DFT results

Q: What does DFT-PBEsol give for AgCr₄NiS₈ [F-43m, no. 216] (remark: doubtful)?
A: The cell volume V (56 atoms) is 923.9 Å³ and the volume per atom is 16.50 Å³.

Task: estimate the DFT-PBEsol result for Ge₂SbScTe₂ [P4mm, no. 99].
Answer: cell volume V 138.7 Å³, number of formula units Z 1 and volume per atom 23.12 Å³

Q: What does DFT-r2SCAN give for BaY2ZnO5 [Pnma]?
A: The cell volume V is 497.9 Å³ and the number of atoms in the cell is 36.

Q: What does DFT-r2SCAN give for PdSnTh [F-43m, no. 216]?
A: The cell volume V (Z = 4) is 311.5 Å³ and the volume per atom is 25.96 Å³.

Q: What does DFT-PBEsol give for Al₇Pd₅ [I4mm, no. 107]?
A: The cell volume V is 393.5 Å³ and the number of atoms in the cell is 24.

Task: estimate the DFT-r2SCAN result for BaRe2C2 [I4/mmm].
Answer: cell volume V (Z = 2) 178.9 Å³

Q: What does DFT-r2SCAN give for FeTe₂ [Pa-3, no. 205]?
A: The cell volume V (Z = 4) is 296.4 Å³.

Q: What does MS0 give for CuIn₄ [Im-3m, no. 229]?
A: The cell volume V is 236.1 Å³ and the number of atoms in the cell is 10.

Task: estimate the vdW-DF-cx result for Ni [R-3m].
Answer: cell volume V (hexagonal axes, 9 atoms) 94.31 Å³

Q: What does r²SCAN+rVV10 give for La₁₀Sb₃Se₇ [C2/m, no. 12]?
A: The cell volume V (40 atoms) is 1206 Å³.

Task: estimate the DFT-r2SCAN result for Cu5InO4 [P2/c].
Answer: cell volume V 1024 Å³, number of atoms in the cell 80 and volume per atom 12.80 Å³

Task: estimate the MACE-MPA-0 (machine-learned potential) result for Ag₂InO₄ [I4₁/a, no. 88].
Answer: cell volume V (Z = 4) 347.8 Å³

Q: What does PBE+D3(BJ) give for tetradymite-type Sb2SeTe2 [R-3m]?
A: The cell volume V (hexagonal axes) is 445.1 Å³ and the number of atoms in the cell is 15.

Q: What does DFT-PBEsol give for Ge₅Ir₄ [P-4c2, no. 116]?
A: The cell volume V is 578.5 Å³, the number of atoms in the cell is 36 and the volume per atom is 16.07 Å³.

Task: estimate the DFT-PBEsol result for Ag₄La₅ [C2/m, no. 12].
Answer: cell volume V (Z = 2) 511.3 Å³ and volume per atom 28.41 Å³

Task: estimate the DFT-HSE06 result for Br₆CaCdCs₂ [Fm-3m, no. 225].
Answer: cell volume V (Z = 4) 1447 Å³

Task: estimate the DFT-PBEsol result for B₂CrMo₂Ni [Pnc2, no. 30].
Answer: cell volume V 250.7 Å³ and number of atoms in the cell 24

Task: estimate the DFT (LDA) result for HfCuGe [P63/mmc].
Answer: cell volume V (6 atoms) 91.10 Å³

Task: estimate the DFT-r2SCAN result for CrNb₂TaW₄ [R-3m, no. 166].
Answer: cell volume V (hexagonal axes) 385.7 Å³ and number of atoms in the cell 24

Task: estimate the AM05 result for CdLaMg₄ [P4/mmm, no. 123].
Answer: cell volume V 145.2 Å³ and number of formula units Z 1

Task: estimate the r²SCAN+D3(BJ) result for AlPbTe₃ [P-31m, no. 162].
Answer: cell volume V (Z = 2) 314.5 Å³ and volume per atom 31.45 Å³

Task: estimate the r²SCAN+rVV10 result for Ag2ZrBr6 [P-31c].
Answer: cell volume V (18 atoms) 509.8 Å³

Q: What does revTPSS give for cubic Laves phase Co₂Ta?
A: The cell volume V (24 atoms) is 292.8 Å³ and the volume per atom is 12.20 Å³.

Q: What does DFT-PBE give for AsO₄Tl₃ [P6₃, no. 173]?
A: The cell volume V is 395.0 Å³ and the number of atoms in the cell is 16.